Formula	Space group	Functional	Ba 5p PDOS per atom integrated over occupied states	Centroid of the occupied Ba 5p PDOS (E_VBM = 0) [eV]	Fe 3d PDOS per atom integrated over occupied states	Centroid of the occupied Fe 3d PDOS (E_VBM = 0) [eV]	Np 6d PDOS per atom integrated over occupied states	Centroid of the occupied Np 6d PDOS (E_VBM = 0) [eV]
BaFeNpO5	C2/c	r2SCAN+U	5.9	-11.85	6.1	-3.72	1.7	-4.65